Compound; Symmetry; Theory; Remark; Magnetic moment per formula unit [μB]
Sr3Sc2O6; R-3c; r2SCAN+rVV10; -; 0.00
Gd6WO12; R-3; PBE+U; -; 0.00
MoWVSe6; Cm; vdW-DF-C09; another spin order may be lower; 0.68
Zn5Te4Se; P3m1; r2SCAN+rVV10; -; 0.00
ScSbS3; Pnma; DFT (r2SCAN); -; 0.00
KHgI; P4/nmm; hybrid DFT (HSE06); -; 0.00
Sc3PtZn; Cmcm; DFT (r2SCAN); -; 0.00
Ag2HfVO5; P-3; r2SCAN+U; -; 0.00
wolframite-type FeVO4; -; hybrid DFT (HSE06); other calculations of this phase find no net moment; 5.00
CoCuCrS4; P222; DFT (r2SCAN); "doubtful; another spin order may be lower"; 2.00
Bi2MgAlO6; P21/c; DFT (r2SCAN); -; 0.58
Sr2NiWO6; I4/m; DFT-LDA; other calculations of this phase find no net moment; 2.0
Dy4Hg; R-3m; DFT (r2SCAN); 4f moments left out; 0.00
Cd6TeO6F6; R-3; DFT (r2SCAN); -; 0.00
ZnFeC2O6; R-3; r2SCAN+rVV10; other calculations of this phase find no net moment; 4.0
Gd2AuCd11; Pmc2_1; PBE+U; -; 0.00
OsRuFe2P4; Pm; TM; -; 0.24
MgSi4C4; P-3m1; r2SCAN+rVV10; -; 0.00
Ca2MnHfO6; P2_1/c; r2SCAN+U; -; 0.00
CaEuBr4; P2/m; r2SCAN+rVV10; -; 7.00
NiMnO3; Cmcm; r2SCAN+rVV10; the magnetic order is undecided; 1.0
Mn2AsPSe8; P-1; vdW-DF-cx; another spin order may be lower; 4.52
double perovskite LiBa2ReO6; Fm-3m; DFT (PBE); -; 0.00
Pb2MnTeO6; Fm-3m; hybrid DFT (HSE06); not the ground state; 5.0
VAlO3; R-3; AM05; other calculations of this phase find no net moment; 2.0
Ca2TaNbO4F2; Pbcm; DFT (r2SCAN); -; 0.00
MgZrN2; P6_3/mmc; DFT (r2SCAN); -; 0.00
CoPt5; Cmmm; LAK; -; 4.25
Rh4CoAl5; P4/mmm; DFT (r2SCAN); -; 0.52
Cr3NiB6; Amm2; DFT (r2SCAN); the magnetic order is undecided; 0.00
Cr3Ni2; P4/mmm; BEEF-vdW; "doubtful; another spin order may be lower"; 5.46
Sr3YO4; I4/mmm; DFT (r2SCAN); -; 0.00